Within DFT (r2SCAN), hcp Ru (P63/mmc) is found to have a unit cell volume of 27.12 Å³ and a number of atoms in the cell of 2.